Computed values

We ran DFT-r2SCAN on Sn7S3Se4 [R3m] and found that its unit cell volume (hexagonal axes) is 1094 Å³ and its number of formula units Z is 3.
We ran DFT-r2SCAN on Cd3Hg3S4Se2 [P3m1] and found that its unit cell volume is 322.2 Å³ and its number of atoms in the cell is 12.